Simulation summary

Formula & Symmetry & System & Theory & Remark & Result \\
\hline
Nb2W3 & I4/mmm & - & r2SCAN meta-GGA & - & interband contribution to ε$_2$ at 0.5 eV 56; interband contribution to ε$_2$ at 0.75 eV 38; interband contribution to ε$_2$ at 1 eV 25; interband contribution to ε$_2$ at 1.25 eV 28; interband contribution to ε$_2$ at 1.5 eV 30; interband contribution to ε$_2$ at 2 eV 24 \\
trigonal rubidium lithium niobium bromide (RbLiNbBr$_6$) & #163 & - & r2SCAN+rVV10 & - & computed direct band gap 0.48 eV \\
BaPdRuO6 & P312 & - & r2SCAN meta-GGA & - & Ba 5d partial density of states at the Fermi level per eV per Ba atom 0.044; Pd 4d partial density of states at the Fermi level per eV per Pd atom 0.18; Ru 4d partial density of states at the Fermi level per eV per Ru atom 0.91; O 2p partial density of states at the Fermi level per eV per O atom 0.25 \\
IrPtSi & F-43m & - & r2SCAN meta-GGA & - & distance between the nearest iridium and silicon atoms 2.44 Å; distance between the nearest platinum and silicon atoms 2.44 Å \\
1T-tantalum carbosulfide & - & 2D sheet, N = 3 layers & HSE12 & - & computed energy gap 0.00 eV \\
tetragonal barium strontium fluoride (BaSr$_2$F$_6$) & #139 & - & r2SCAN meta-GGA & - & electronic dielectric constant 2.21; ionic dielectric constant 4.91; optical index n 1.48; birefringence δ 0.002; R (below E$_g$) 0.038; electronic polarizability 10.7 Å³ per formula unit \\
orthorhombic thallium copper oxide (Tl$_3$CuO$_2$) & #58 & - & r2SCAN+rVV10 & - & electron effective mass m* 0.35 m_e \\
tetragonal niobium oxide phosphate & - & n-type carriers & HSE06 + SOC & - & maximum PF/τ at room temperature 16 ×10¹⁰ W/(m K² s); maximum PF/τ at 600 K 32 ×10¹⁰ W/(m K² s); maximum PF/τ at 900 K 38 ×10¹⁰ W/(m K² s) \\
cubic Fe-W-Al compound Fe$_2$WAl & #225 & - & r2SCAN meta-GGA & metallic, and in good metals electrons carry most of the heat & ratio of bulk modulus to shear modulus 1.53; longitudinal wave speed c$_L$ 5.77 km s⁻¹; shear sound velocity 3.41 km s⁻¹; average sound speed v$_{avg}$ 3.78 km s⁻¹; Θ$_D$ 481 K; κ$_L$,min 1.3 W m-1 K-1 \\
Ag3HfS4 & P-43m & - & r2SCAN+rVV10 & - & density of states at the Fermi level 0.70 per eV per atom \\
orthorhombic nickel disulphide (100) & #58 & 4.5 Å thick layer & DFT-LDA & - & D(E) averaged from about 0.2 eV below to about 0.2 eV above E$_F$ 0.733 states/eV per atom \\
rhombohedral MgCN$_2$ (01-12)/rhombohedral RbSmS$_2$ (10-11) junction & - & - & r2SCAN+rVV10 with HSE06 band edges & 4f levels left out & band offset VBM(MgCN$_2$) − VBM(RbSmS$_2$) -0.205 eV; band offset CBM(MgCN$_2$) − CBM(RbSmS$_2$) 1.73 eV \\
hexagonal V-Pd-Au compound VPd$_6$Au$_2$ & #189 & - & r2SCAN meta-GGA & - & d ln M/d ln V 2.64; bulk modulus under hydrostatic loading 167 GPa \\
MgPt4Zn2Ge & P4/mmm & - & r2SCAN meta-GGA & - & wavelength of the dip in reflectivity 400 nm; R at the reflectance dip 45 % \\
tachyhydrite (CaMg$_2$Cl$_6$·12H$_2$O) & - & - & r2SCAN+rVV10 shifted to the HSE06 gap & - & photon energy hν at the 1 per micron onset of direct absorption 6.85 eV; computed blueshift of the absorption onset from the bandgap 0.07 eV; photon energy hν at the 10 per micron onset of direct absorption 7.51 eV; direct optical absorption coefficient α at λ = 589 nm 0.00 per μm; ideal solar cell efficiency for a 0.5 μm thick absorber with direct absorption only 0.0 % \\
Ba2Ag7In & P-4m2 & - & r2SCAN meta-GGA & - & EFG tensor eigenvalue V$_{zz}$ for Ba -3.17 ×10²¹ V/m²; asymmetry parameter of the electric field gradient at Ba 0.24; Ba quadrupolar coupling magnitude 18.1 MHz; maximum barium nuclear quadrupole resonance (NQR) frequency 9.12 MHz; EFG tensor eigenvalue V$_{zz}$ for In -7.28 ×10²¹ V/m²; asymmetry parameter of the electric field gradient at In 0.00 \\
monoclinic ordered TiGe$_{0.5}$Si$_{0.5}$ & #11 & migration of the Ge vacancy, path: the easiest & r2SCAN on a learned potential's paths & - & diffusion barrier 0.74 eV \\
orthorhombic yttrium tantalum nitride (YTa$_2$N$_4$) & #63 & - & r2SCAN meta-GGA & - & CIELAB lightness 61; a* -3; b* value -2; C* value in CIELAB color space 4 \\
Aurivillius-phase strontium bismuth tantalum oxide & #36 & Bi-on-Ta antisite & r2SCAN with HSE06 band edges & - & zero-phonon transition energy for hole capture by the q = -2 defect 2.07 eV; reorganization energy for hole capture by the q = -2 defect 0.81 eV; mean energy of the phonons coupled to hole capture by a centre of charge -2 71 meV; Huang–Rhys factor (lower bound) for hole capture in the -2 charge state 11.4; crossing-point barrier for nonradiative multiphonon hole capture by the center in charge state -2 0.50 eV; emission maximum assuming radiative hole capture by a center of charge -2 1.27 eV \\
orthorhombic thallium cobalt trichloride & #61 & - & r2SCAN+U & - & ratio of bulk modulus to shear modulus 2.86; longitudinal wave speed c$_L$ 2.55 km s⁻¹; shear sound velocity 1.25 km s⁻¹; average sound speed v$_{avg}$ 1.40 km s⁻¹; Θ$_D$ 143 K; κ$_L$,min 0.33 W m-1 K-1 \\
tetragonal ordered Mg$_{0.6}$Zn$_{0.4}$ & #136 & - & r2SCAN meta-GGA & - & interband contribution to ε$_2$ at 0.5 eV 145; interband contribution to ε$_2$ at 0.75 eV 72; interband contribution to ε$_2$ at 1 eV 59; interband contribution to ε$_2$ at 1.25 eV 55; interband contribution to ε$_2$ at 1.5 eV 43; interband contribution to ε$_2$ at 2 eV 21 \\
orthorhombic sodium bis(oxalate)borate (100) & #63 & O termination above O and C, from the bulk band edges & HSE06 hybrid DFT & - & surface ionization energy 8.90 eV \\
orthorhombic Cu$_2$GeO$_3$ & #44 & n-type carriers & r2SCAN + SOC & The undoped crystal's own electrons and holes change the coefficient by 10 μV/K or more up to 10¹⁹ per cm³ at 300 K, up to 10²⁰ at 600 K and up to 10²⁰ at 900 K, and the second set's often at heavier doping and lower temperature too. Those values hang on the gap, and on giving electrons and holes the same relaxation time. r2SCAN can close a real gap. HSE06 gives these bands a gap of 1.30 eV & absolute Seebeck coefficient S(T = 600 K) at doping level N = 1e+18 cm⁻³ -82 uV/K; absolute Seebeck coefficient S(T = 600 K) at doping level N = 1e+19 cm⁻³ -85 uV/K; absolute Seebeck coefficient S(T = 600 K) at doping level N = 1e+20 cm⁻³ -90 uV/K \\
trigonal Ba-La-Au-Sn compound BaLaAu$_2$Sn$_2$ & #164 & 119Sn Mössbauer effect & r2SCAN meta-GGA & - & δ$_{IS}$ (Sn, rel. to CaSnO$_3$ or SnO$_2$) 1.88 mm/s; quadrupole splitting ΔE$_Q$ of Sn -0.06 mm/s \\
monoclinic Ba$_2$Sn(OH)$_8$ & #14 & - & HSE06 hybrid DFT & - & computed energy gap 5.64 eV \\
Sc3ZrTi2Co6 & Cmmm & - & r2SCAN+rVV10 & doubtful: it includes the strain energy of another functional's geometry & alloy formation enthalpy from the P4/mmm parent compounds ScTiCo$_2$ and ScZrCo$_2$ 10.71 meV/atom \\
Pt substituting for W at the WSi$_2$(110)/Si(111) interface & - & at a coverage of 1.95 × 10¹⁴ atoms cm⁻² & HSE06 hybrid DFT & another sort of site lies lower; the contact is strongly strained; a lone dopant may differ; an idealized interface; the same calculation in r2SCAN failed its lab check & impurity segregation energy (interface minus bulk WSi$_2$) -1.88 eV \\
monoclinic Ca-Rh-Zn-Ga compound Ca$_2$Rh$_2$Zn$_3$Ga & #8 & - & r2SCAN meta-GGA & - & unscreened free-electron (Drude) plasma energy 3.70 eV; minimum unscreened ħω_p over polarizations 2.77 eV; energy of the lowest-lying plasmon 12.53 eV; localized surface plasmon resonance quality factor −ε$_1$/ε$_2$ at 633 nm 0.42; fraction of incident sunlight absorbed by an opaque specimen 37 %; luminous transmittance of a 10 nm thick film 28 % \\
rhombohedral titanium molybdenum carbide (Ti$_3$MoC$_4$) & #166 & - & r2SCAN meta-GGA & - & formation energy -0.75 eV per atom \\
tetragonal nickel germanide (NiGe$_4$) & #139 & - & r2SCAN meta-GGA & - & average net Bader charge per Ni atom -0.22 e; average net Bader charge per Ge atom 0.06 e \\
orthorhombic La-Au-Ga compound La$_2$AuGa$_3$ & #69 & - & r2SCAN meta-GGA & - & small-sphere absorption in water over the 400–700 nm range 19 μm²/μm³; small-sphere absorption in water over the 700–1350 nm range 7.6 μm²/μm³ \\
monoclinic EuB$_2$H$_6$ & #12 & - & r2SCAN meta-GGA & - & EFG tensor eigenvalue V$_{zz}$ for Eu 7.70 ×10²¹ V/m²; asymmetry parameter of the electric field gradient at Eu 0.11; Eu quadrupolar coupling magnitude 168 MHz; maximum europium nuclear quadrupole resonance (NQR) frequency 50.3 MHz; EFG tensor eigenvalue V$_{zz}$ for B -0.91 ×10²¹ V/m²; asymmetry parameter of the electric field gradient at B 0.46 \\